| formula | symmetry | functional | μp at 900 K from AMSET [cm²/Vs] | (S²σ)_max for hole doping (AMSET, T = 900 K) [μW/(cm K²)] | Seebeck coefficient calculated with AMSET at 900 K and a hole concentration of 10¹⁹ cm⁻³ [μV K⁻¹] | maximum p-type thermoelectric figure of merit at 900 K (assumed κL) | μh (AMSET, 900 K, second-best axis) [cm²/Vs] | hole POP scattering rate at 900 K (undoped crystal) [per ps] |
|---|---|---|---|---|---|---|---|---|
| HgBe2Te3 | Cc | AMSET without the carriers' screening of phonons (r²SCAN's bands fitted to HSE06's, with spin-orbit coupling) | 19 | 14.1 | 408 | 0.78 | 17 | 167.3 |